Computed values

AgGaHg₂S₂Se₂ (Cm)
functional: GGA-PBEsol
conventional cell volume (Z = 2): 394.6 Å³

BiSSb₃Se₄Te (Cm)
functional: PBE+D3(BJ)
conventional cell volume: 549.1 Å³
number of formula units Z: 2
volume per atom: 27.45 Å³